Computed values

formula  symmetry  functional  volume of the unit cell (hexagonal axes, 30 atoms) [Å³]
rhombohedral Ga3Al2P5  R3m, No. 160  DFT (PBEsol)  607.2